{"formula": "Ag4Pd4Au2Po4Te7", "sg": "C2/m", "xc": "r2SCAN+rVV10", "lowest Drude plasma frequency in any crystal direction [eV]": 3.19, "intraband plasma frequency maximised over crystal directions [eV]": 3.53, "ω_p,a [eV]": 3.31, "ω_p (E ∥ b) [eV]": 3.44, "unscreened plasma frequency along c [eV]": 3.46, "v_F (rms) [10⁵ m/s]": 4.49}
{"formula": "V12Ge3As", "sg": "Pmmm", "xc": "r²SCAN", "As 4s orbital occupancy per atom": 1.5, "DOS-weighted average of E − E_F over occupied As 4s states [eV]": -12.51, "As 4p orbital occupancy per atom": 3.8, "DOS-weighted average of E − E_F over occupied As 4p states [eV]": -4.80}
{"formula": "BiSn3Pd4La2", "sg": "No. 115", "xc": "r²SCAN", "lanthanum electric field gradient (V_zz) [×10²¹ V/m²]": 3.52, "EFG asymmetry (La)": 0.81, "absolute value of the nuclear quadrupole coupling constant of lanthanum [MHz]": 17.5, "highest-frequency La NQR line [MHz]": 3.49, "bismuth electric field gradient (V_zz) [×10²¹ V/m²]": -40.6, "EFG asymmetry (Bi)": 0.00}
{"formula": "NiFeAs", "sg": "No. 6", "xc": "r²SCAN", "Fe 3d projected DOS at the Fermi level (states/eV per Fe atom)": 0.48, "Ni 3d projected DOS at the Fermi level (states/eV per Ni atom)": 0.21, "As 4s projected DOS at the Fermi level (states/eV per As atom)": 0.019, "As 4p projected DOS at the Fermi level (states/eV per As atom)": 0.098}
{"formula": "ZrV5Mo6", "sg": "Immm", "xc": "r²SCAN", "C_abs/V of a small sphere in water (400–700 nm) [μm²/μm³]": 10, "C_abs/V of a small sphere in water (700–1350 nm) [μm²/μm³]": 3.9}
{"formula": "NaBa3NbO6", "sg": "R-3c", "case": "neutral Nb vacancy, 44-atom cell", "xc": "PBEsol", "calculated maximum bandgap in the neighbourhood of the Fermi energy [eV]": 3.108, "calculated energy gap between occupied and unoccupied states [eV]": 0.027}
{"formula": "SnGeS3", "sg": "No. 14", "xc": "r2SCAN+rVV10", "d_NN(Ge–S) [angstrom]": 2.20, "d_NN(Sn–S) [angstrom]": 2.63}
{"formula": "rhombohedral InGaZnO4(11-20) deposited on trirutile ZnSb2O6(101)", "xc": "r2SCAN+rVV10", "interface separation energy [J/m²]": 1.33, "shortest interatomic distance across the interface [angstrom]": 1.78, "interface dipole [eV]": -0.852}
{"formula": "C40 Sn2Hf", "xc": "r²SCAN", "Hf-projected ⟨ω_ph⟩ [cm^-1]": 105, "Sn-projected ⟨ω_ph⟩ [cm^-1]": 121}
{"formula": "ZnPd3Y2Si4", "sg": "No. 115", "xc": "r²SCAN", "Y 4d orbital occupancy per atom": 2.2, "DOS-weighted average of E − E_F over occupied Y 4d states [eV]": -2.69, "Pd 4d orbital occupancy per atom": 9.2, "DOS-weighted average of E − E_F over occupied Pd 4d states [eV]": -4.43, "Zn 3d orbital occupancy per atom": 9.9, "DOS-weighted average of E − E_F over occupied Zn 3d states [eV]": -7.76}
{"formula": "Al4MnZnSe8", "sg": "No. 81", "xc": "r2SCAN+rVV10", "volume per atom [Å³ per atom]": 24.2}
{"formula": "MgZn2O3", "sg": "R3m", "xc": "r²SCAN", "formation enthalpy [eV/atom]": -2.04}
{"formula": "SnBi12O20", "sg": "No. 197", "case": "Mn_Sn defect", "xc": "r2SCAN with HSE06 band edges", "remark": "Its formation energy is below zero at every Fermi level, so either the crystal takes up this defect in bulk, or a competing phase that would limit it isn't listed", "charge-state transition level (+3/+2) referenced to the VBM [eV]": 0.51, "charge-state transition level (+3/+2) under the CBM [eV]": 3.00, "charge-state transition level (+2/+1) referenced to the VBM [eV]": 0.88, "charge-state transition level (+2/+1) under the CBM [eV]": 2.64, "charge-state transition level (+1/-2) referenced to the VBM [eV]": 2.35, "charge-state transition level (+1/-2) under the CBM [eV]": 1.17}
{"formula": "BiZr2", "sg": "No. 139", "xc": "r²SCAN", "Zr 4d projected DOS at the Fermi level (states/eV per Zr atom)": 0.85, "Bi 6s projected DOS at the Fermi level (states/eV per Bi atom)": 0.007, "Bi 6p projected DOS at the Fermi level (states/eV per Bi atom)": 0.090}
{"formula": "SnTiO3", "sg": "No. 11", "case": "vanadium atom occupying a Ti lattice site", "xc": "r2SCAN+rVV10 with HSE06 band edges", "remark": "further charges may be stable", "E_ZPL (hole capture, initial charge -1) [eV]": 1.92, "lattice reorganization energy λ (h⁺ capture, initial q = -1) [eV]": 0.85, "average phonon energy ⟨ħω⟩ for hole trapping at a defect of charge -1 [meV]": 73, "lower bound on the Huang–Rhys factor S for hole capture in charge state -1": 11.7, "luminescence band maximum for radiative capture of a hole by the defect with charge -1 [eV]": 1.07}
{"formula": "Y3Ge5", "sg": "P-62c", "xc": "r²SCAN", "bulk modulus K [GPa]": 82}
{"formula": "C5H8N4OS", "sg": "No. 14", "xc": "r2SCAN+rVV10", "oxygen electric field gradient (V_zz) [×10²¹ V/m²]": -13.5, "EFG asymmetry (O)": 0.52, "absolute value of the nuclear quadrupole coupling constant of oxygen [MHz]": 8.37, "highest-frequency O NQR line [MHz]": 2.40, "sulfur electric field gradient (V_zz) [×10²¹ V/m²]": 17.4, "EFG asymmetry (S)": 0.84}
{"formula": "Fe9P", "sg": "No. 194", "xc": "r²SCAN", "ρ [g/cm^3]": 7.59, "energy relative to the most stable decomposition products [meV/atom]": 43, "E_coh [eV/atom]": 4.60, "D(E_F) [per eV per atom]": 0.53}
{"formula": "RbBrF2", "sg": "No. 166", "xc": "r²SCAN", "slope of E_g versus pressure [meV/GPa]": 25.8, "calculated band gap volume deformation potential [eV]": -0.42, "calculated volume deformation potential of the minimum direct band gap [eV]": -0.79, "K [GPa]": 16.2}
{"formula": "CuNiRh4", "sg": "No. 156", "xc": "PBEsol+DMFT", "maximum PM-phase persistent d-shell moment [μB]": 0.325, "largest instantaneous d-electron local moment [μB]": 1.309, "effective mass enhancement": 1.450}
{"formula": "CuAg2PSe4", "sg": "No. 82", "xc": "r2SCAN + SOC", "remark": "The undoped crystal's own electrons and holes change the coefficient by 10 μV/K or more up to 10¹⁸ per cm³ at 600 K and up to 10¹⁹ at 900 K, and the second set's often at heavier doping and lower temperature too. Those values, of which some even have their sign reversed, hang on the gap, and on giving electrons and holes the same relaxation time. r2SCAN usually makes a gap too narrow. HSE06 gives these bands a gap of 1.22 eV", "Seebeck tensor component S_aa at 600 K without doping [uV/K]": -325, "Seebeck tensor component S_aa at 900 K without doping [uV/K]": -214, "S_c (undoped, 600 K) [uV/K]": -351, "S_c (undoped, 900 K) [uV/K]": -227}
{"formula": "MnAc2RaS5", "sg": "No. 140", "xc": "r2SCAN+rVV10", "maximum spin moment within an atomic sphere [μB]": 4.01}
{"formula": "ordered AlP0.4As0.4Sb0.2", "sg": "No. 8", "case": "(010) slab, 8.0 Å slab", "xc": "r²SCAN", "E_vac − E_VBM [eV]": 5.60}
{"formula": "ordered Al0.5Ga0.5N", "sg": "No. 65", "xc": "RPA@r2SCAN", "formation enthalpy [eV/atom]": -1.07}